compound	space group	case	functional	result
V0.375Cd0.625S	P6_3mc	chemically disordered alloy	r²SCAN+rVV10	alloy formation energy relative to the end members 44.5 meV/atom; regular-solution interaction parameter 0.379 eV per shared site; net spin magnetic moment per atom 0.56 μB/atom; density 4.34 g/cm3; relative volume of mixing ΔV_mix/V_Vegard 0.2 %
Cu2HgSnTe3.6S0.4	I-42m	random alloy	r²SCAN+rVV10	alloy formation energy relative to the end members 10.4 meV/atom; regular-solution interaction parameter 0.232 eV per shared site; density 6.63 g/cm3; relative volume of mixing ΔV_mix/V_Vegard -0.1 %